According to r2SCAN+U, ZnVSiO5 (P-1) (at 600 K) has a lattice thermal conductivity of 2.7 W/(m K), an isotopically pure κph of 2.7 W/(m K), a κ_lat (grain size 100 nm) of 2.4 W/(m K), a lattice thermal diffusivity αL of 0.79 mm²/s, a constant-volume heat capacity of 3.40 MJ/(m³ K) and a heat-capacity-weighted mean anharmonic linewidth relative to frequency (%) of 6.0.
According to r²SCAN, Sr2Bi2O5 (#62) (300 K) has an a-axis lattice thermal conductivity of 1.8 W/(m K), a lattice thermal conductivity along the b axis of 3.3 W/(m K) and a κL along c of 3.8 W/(m K).
According to r²SCAN, Ba2Mg(BO3)2 (#166) (600 K) has a lattice thermal conductivity of 1.6 W/(m K), an isotopically pure κph of 1.7 W/(m K), a κ_lat (grain size 100 nm) of 1.6 W/(m K), a lattice thermal diffusivity αL of 0.56 mm²/s, a constant-volume heat capacity of 2.90 MJ/(m³ K) and a heat-capacity-weighted mean anharmonic linewidth relative to frequency (%) of 6.2.
At the r²SCAN level, Ba2CuF6 (#64) (300 K) shows a lattice thermal conductivity of 0.98 W/(m K), an isotopically pure κph of 0.98 W/(m K), a κ_lat (grain size 100 nm) of 0.90 W/(m K), a lattice thermal diffusivity αL of 0.40 mm²/s, a constant-volume heat capacity of 2.46 MJ/(m³ K) and a heat-capacity-weighted mean anharmonic linewidth relative to frequency (%) of 7.8.